Computed values

Q: What does PET-OMat-S (machine-learned potential) give for MgZr3C2 (P63/mmc)?
A: The isotropic shear modulus μ (Hill approximation) is 57.35 GPa, the Young's modulus E in the Hill approximation is 145.2 GPa, the C11 is 241.5 GPa, the C12 is 67.89 GPa, the C13 is 40.47 GPa and the C33 is 169.8 GPa.

Q: What does DFT (PBEsol) give for Hf₂NbSi₂Ge (Cmmm)?
A: The isotropic shear modulus μ (Hill approximation) is 42.67 GPa, the Young's modulus E in the Hill approximation is 116.3 GPa, the Poisson's ratio (Voigt–Reuss–Hill average) is 0.363, the polycrystalline longitudinal sound velocity is 4.560 km/s, the transverse acoustic velocity v_T in polycrystalline form is 2.116 km/s and the Θ_D (elastic) is 277.0 K.

Q: What does MACE-MPA-0 (machine-learned potential) give for YSc2AlO6 (R3)?
A: The isotropic shear modulus μ (Hill approximation) is 71.28 GPa, the Young's modulus E in the Hill approximation is 180.2 GPa, the Γ-point frequency of the computational cell's topmost phonon branch is 632.0 cm-1, the enthalpy of mixing ΔH_mix from the R-3 end members YSc₃O₆ and YAl₃O₆ is 18.38 meV/atom, the Poisson's ratio (Voigt–Reuss–Hill average) is 0.264 and the polycrystalline longitudinal sound velocity is 7.522 km/s.

Q: What does PET-OMAD-S (machine-learned potential) give for KPb₃ (R-3m)?
A: The isotropic shear modulus μ (Hill approximation) is 8.91 GPa, the Young's modulus E in the Hill approximation is 22.89 GPa, the C11 is 23.61 GPa, the C12 is 11.89 GPa, the C13 is 11.18 GPa and the C33 is 52.60 GPa.

Task: estimate the PET-OMat-S (machine-learned potential) result for Ca₂PtRhSi₂ (P2₁/m) (periodic 2/2 multilayer).
Answer: isotropic shear modulus μ (Hill approximation) 42.81 GPa, Young's modulus E in the Hill approximation 105.1 GPa, Poisson's ratio (Voigt–Reuss–Hill average) 0.228, polycrystalline longitudinal sound velocity 4.505 km/s, transverse acoustic velocity v_T in polycrystalline form 2.676 km/s and Θ_D (elastic) 324.4 K

Task: estimate the PET-OMAD-S (machine-learned potential) result for IrRhZnAl (P-43m).
Answer: isotropic shear modulus μ (Hill approximation) 100.2 GPa, Young's modulus E in the Hill approximation 259.0 GPa, Γ-point frequency of the computational cell's topmost phonon branch 364.0 cm-1, energy relative to the ordered F-43m structure -2.759 meV/atom, Poisson's ratio (Voigt–Reuss–Hill average) 0.292 and polycrystalline longitudinal sound velocity 5.294 km/s

Q: What does DFT (PBEsol) give for KAlSe2 (I4/mcm)?
A: The isotropic shear modulus μ (Hill approximation) is 17.10 GPa, the Young's modulus E in the Hill approximation is 42.31 GPa, the C11 is 44.82 GPa, the C12 is 14.43 GPa and the C13 is 10.10 GPa.

Q: What does EAM (force field) give for AgNi₃Cu₃Al (R3m)?
A: The isotropic shear modulus μ (Hill approximation) is 25.10 GPa, the Young's modulus E in the Hill approximation is 70.69 GPa, the C11 is 203.0 GPa, the C12 is 105.3 GPa, the C13 is 80.30 GPa and the C33 is 219.6 GPa.

Task: estimate the SevenNet-l3i5 (machine-learned potential) result for CrFeB₂ (Amm2).
Answer: isotropic shear modulus μ (Hill approximation) 122.4 GPa, Young's modulus E in the Hill approximation 315.2 GPa, Poisson's ratio (Voigt–Reuss–Hill average) 0.287, polycrystalline longitudinal sound velocity 7.954 km/s, transverse acoustic velocity v_T in polycrystalline form 4.344 km/s and Θ_D (elastic) 712.9 K

Q: What does PET-OMat-S (machine-learned potential) give for AgCuSn (Imm2)?
A: The isotropic shear modulus μ (Hill approximation) is 13.84 GPa, the Young's modulus E in the Hill approximation is 39.17 GPa, the Poisson's ratio (Voigt–Reuss–Hill average) is 0.415, the polycrystalline longitudinal sound velocity is 3.281 km/s, the transverse acoustic velocity v_T in polycrystalline form is 1.252 km/s and the Θ_D (elastic) is 160.8 K.

Q: What does Stillinger-Weber (force field) give for ordered Cd₀.₇₅Hg₀.₂₅S₀.₂₅Se₀.₇₅ (Pm)?
A: The isotropic shear modulus μ (Hill approximation) is 29.61 GPa, the Young's modulus E in the Hill approximation is 75.47 GPa, the Γ-point frequency of the computational cell's topmost phonon branch is 343.6 cm-1, the enthalpy of mixing ΔH_mix from the Pm end members Cd₄SSe₃ and Hg₄SSe₃ is -2.456 meV/atom, the Poisson's ratio (Voigt–Reuss–Hill average) is 0.274 and the polycrystalline longitudinal sound velocity is 3.921 km/s.

Q: What does r2SCAN meta-GGA give for Cd₄BeSTe₄ (R3m)?
A: The isotropic shear modulus μ (Hill approximation) is 16.33 GPa, the Young's modulus E in the Hill approximation is 43.74 GPa, the C11 is 67.49 GPa, the C12 is 32.48 GPa and the C13 is 31.14 GPa.

Q: What does rigid-ion Morse (force field) give for Sr₂SiO₄ (Fddd)?
A: The isotropic shear modulus μ (Hill approximation) is 26.70 GPa, the Young's modulus E in the Hill approximation is 71.12 GPa, the Poisson's ratio (Voigt–Reuss–Hill average) is 0.332, the polycrystalline longitudinal sound velocity is 5.113 km/s, the transverse acoustic velocity v_T in polycrystalline form is 2.565 km/s and the Θ_D (elastic) is 342.6 K.